DFT results

According to GGA-PBEsol, Mo3C2 (space group P4/mbm) has a cell volume (Z = 2) of 107.9 Å³.
According to GGA-PBE, Na (space group Im-3m) has a volume of the conventional unit cell (2 atoms) of 73.87 Å³.
According to r2SCAN+rVV10, Ca2Ge3O8 (space group C2/m) has a unit cell volume (26 atoms) of 300.0 Å³.
According to PET-OMat-S+D3(BJ) (machine-learned potential), Ga2B3N4P (space group Imm2) has a cell volume V of 180.8 Å³ and a number of formula units Z of 2.
According to GGA-PBE, Hf2TiCN2 (space group I4/mmm) has a unit cell volume of 134.7 Å³, a number of atoms in the cell of 12 and a volume per atom of 11.23 Å³.
At the r²SCAN level, V6Cu3Ag (space group Amm2) shows a volume of the conventional unit cell (Z = 2) of 263.2 Å³.
According to PET-OMat-S (machine-learned potential), In4GaAs2P3 (space group R3m) has a cell volume V (hexagonal axes) of 796.9 Å³ and a number of atoms in the cell of 30.
According to AM05, SbTlF6 (space group R-3) has a cell volume V (hexagonal axes) of 496.1 Å³ and a number of atoms in the cell of 24.
According to r2SCAN+U, LiNiCoF6 (space group P4_2nm) has a cell volume of 191.3 Å³ and a number of formula units Z of 2.
At the HSE level, LiCuB2S4 (space group I-4) shows a cell volume V of 229.6 Å³ and a number of atoms in the cell of 16.
According to GGA-PBE, LiPSe2 (space group Cc) has a volume of the conventional unit cell of 352.4 Å³, a number of formula units Z of 4 and a volume per atom of 22.03 Å³.
According to PBEsol+D3(BJ), potassium nitrite (KNO2) (space group Cm) has a unit-cell volume of 140.9 Å³ and a number of formula units Z of 2.
At the r²SCAN level, Zr2Nb4FeAs2 (space group Amm2) shows a cell volume V of 313.4 Å³ and a number of formula units Z of 2.
According to BLYP, ZnCdIn4O8 (space group F-43m) has a unit-cell volume (56 atoms) of 817.7 Å³.
At the PBE+D3(BJ) level, cadmium telluride (CdTe) (space group P6_3/mmc) shows a unit cell volume of 109.7 Å³, a number of formula units Z of 2 and a volume per atom of 27.44 Å³.
According to GGA-PBE, Ti4InAlC2 (space group P-6m2) has a cell volume V of 116.6 Å³ and a number of formula units Z of 1.
At the r²SCAN level, Cu5AuSn2 (space group Amm2) shows a unit cell volume (Z = 2) of 241.8 Å³.
According to PET-OMAD-S (machine-learned potential), TiTa2NbC4 (space group I-4m2) has a unit cell volume (16 atoms) of 171.4 Å³.
At the HISS level, HfTa2Nb3N6 (space group P-6m2) shows a cell volume V of 126.5 Å³ and a number of formula units Z of 1.
According to r2SCAN+U, Cu2O(SeO4) (space group C2/m) has a unit cell volume of 405.4 Å³ and a number of formula units Z of 4.
According to BEEF-vdW, Sc2ZrGaC (space group P4/mmm) has a volume of the unit cell of 90.03 Å³ and a number of formula units Z of 1.
According to PET-MAD-S 1.6 (machine-learned potential), Ra2Mg4Se3S3 (space group C2) has a cell volume (24 atoms) of 619.4 Å³.
At the r2SCAN+rVV10 level, kyawthuite (bismuth antimonate) (space group C2/c) shows a cell volume V of 309.4 Å³ and a number of formula units Z of 4.
According to HSE, ScInN2 (space group P3m1) has a unit cell volume (8 atoms) of 118.2 Å³.
At the PET-OMat-S (machine-learned potential) level, AgTi4 (space group I4/mmm) shows a unit-cell volume of 172.8 Å³, a number of atoms in the cell of 10 and a volume per atom of 17.28 Å³.
According to GGA-PBEsol, SrCo4Ge6 (space group I-42m) has a cell volume of 334.9 Å³, a number of atoms in the cell of 22 and a volume per atom of 15.22 Å³.
At the GGA-PBEsol level, Hf2VC3 (space group C2/m) shows a unit cell volume (12 atoms) of 133.5 Å³.
At the r²SCAN level, Sr2WCO6 (space group P-1) shows a unit cell volume of 121.2 Å³, a number of formula units Z of 1 and a volume per atom of 12.12 Å³.
According to PET-OMat-S (machine-learned potential), VSn (space group P2_13) has a volume of the unit cell of 145.2 Å³ and a number of atoms in the cell of 8.
At the HSE level, Rb16MnFe15F48 (space group Fmmm) shows a cell volume V (Z = 4) of 4762 Å³ and a volume per atom of 14.88 Å³.
According to r²SCAN, CsInO2 (space group P4/nmm) has a unit cell volume of 162.6 Å³ and a number of atoms in the cell of 8.
According to DFT-LDA, CaHgI2 (space group R-3m) has a unit cell volume (hexagonal axes) of 433.3 Å³, a number of formula units Z of 3 and a volume per atom of 36.11 Å³.